Ca4P2O in I4/mmm / HSE06+D3 / cell volume 288.4 Å³ / number of formula units Z 2
Ni3Ta in I4/mmm / GGA-PBE / unit cell volume 198.9 Å³ / number of atoms in the cell 16